First-principles data

PBEsol+DMFT at 600 K with a fixed double counting, paramagnetic gives Nb6GaC4 in Cmcm, #63 a paramagnet's gap by DMFT of 0.0 eV, a mass enhancement by DMFT of 1.10, an electronic heat capacity coefficient γ by DMFT, per formula unit of 11.6 mJ/(mol K²), a largest instantaneous local moment along one axis by DMFT of 1.68 μB and a paramagnet's largest lasting local moment along one axis by DMFT of 0.10 μB.
r²SCAN+DMFT at 600 K with a fixed double counting, paramagnetic predicts that NiCoS4 in P21/c, #14 (double counting: fixed, bands: r2scan, kelvin: 600) has a paramagnet's gap by DMFT of 0.0 eV and a paramagnet's largest lasting local moment along one axis by DMFT of 0.55 μB.
r²SCAN+DMFT at 600 K with a fixed double counting, paramagnetic gives ThCo2Ni3 in Cmmm a paramagnet's gap by DMFT of 0.0 eV, a largest instantaneous local moment along one axis by DMFT of 1.48 μB and a paramagnet's largest lasting local moment along one axis by DMFT of 0.47 μB.
r²SCAN+DMFT at 600 K with a fixed double counting, paramagnetic gives PrFe2B2 in I4/mmm, #139 (remark: 4f levels left out; 4f moments left out) a paramagnet's gap by DMFT of 0.0 eV, an instantaneous local moment by DMFT of 1.808 μB and a lasting local moment by DMFT of 0.55 μB.
PBEsol+DMFT at 600 K with a fixed double counting, paramagnetic gives NiFe2Se3 in Cmme, #67 (double counting: fixed, kelvin: 600) a paramagnet's gap by DMFT of 0.0 eV, a mass enhancement by DMFT of 2.25, an electronic heat capacity coefficient γ by DMFT, per formula unit of 24.2 mJ/(mol K²), a lasting local moment by DMFT of 1.50 μB and an instantaneous local moment by DMFT of 2.34 μB.
r²SCAN+DMFT at 600 K with a fixed double counting, paramagnetic gives kullerudite (nickel diselenide) (double counting: fixed, bands: r2scan, kelvin: 600) a paramagnet's gap by DMFT of 0.0 eV, a paramagnet's largest lasting local moment along one axis by DMFT of 0.43 μB and a largest instantaneous local moment along one axis by DMFT of 1.12 μB.
r²SCAN+DMFT at 600 K with a fixed double counting, paramagnetic gives ScFeC in P42/mmc, #131 (double counting: fixed, bands: r2scan, kelvin: 600) a paramagnet's gap by DMFT of 0.0 eV, a paramagnet's largest lasting local moment along one axis by DMFT of 0.70 μB and a largest instantaneous local moment along one axis by DMFT of 1.84 μB.
PBEsol+DMFT at 600 K with a fixed double counting, paramagnetic predicts that TaVS6 in P-1, #2 (double counting: fixed, bands: pbesol, kelvin: 600) has a paramagnet's gap by DMFT of 0.0 eV, a mass enhancement by DMFT of 1.33, an electronic heat capacity coefficient γ by DMFT, per formula unit of 11.7 mJ/(mol K²), a paramagnet's largest lasting local moment along one axis by DMFT of 0.46 μB and a largest instantaneous local moment along one axis by DMFT of 1.83 μB.
r²SCAN+DMFT at 600 K with a fixed double counting, paramagnetic gives FeNiB in Fmmm (double counting: fixed, bands: r2scan, kelvin: 600) a paramagnet's gap by DMFT of 0.0 eV.
PBEsol+DMFT at 600 K with a fixed double counting, paramagnetic gives LaFe2CAs in Cmcm (double counting: fixed, bands: pbesol, kelvin: 600) a paramagnet's gap by DMFT of 0.0 eV, a mass enhancement by DMFT of 1.90, an electronic heat capacity coefficient γ by DMFT, per formula unit of 17.2 mJ/(mol K²), a paramagnet's largest lasting local moment along one axis by DMFT of 0.70 μB and a largest instantaneous local moment along one axis by DMFT of 1.94 μB.
PBEsol+DMFT at 600 K with a fixed double counting, paramagnetic gives TiTa4B6 in Cmmm, #65 a paramagnet's gap by DMFT of 0.0 eV, a mass enhancement by DMFT of 1.03, an electronic heat capacity coefficient γ by DMFT, per formula unit of 5.1 mJ/(mol K²), a largest instantaneous local moment along one axis by DMFT of 1.56 μB and a paramagnet's largest lasting local moment along one axis by DMFT of 0.00 μB.
r²SCAN+DMFT at 600 K with a fixed double counting, paramagnetic predicts that Fe5Al4 in I4/mmm, #139 has a paramagnet's gap by DMFT of 0.0 eV, a largest instantaneous local moment along one axis by DMFT of 2.31 μB and a lasting local moment by DMFT of 1.78 μB.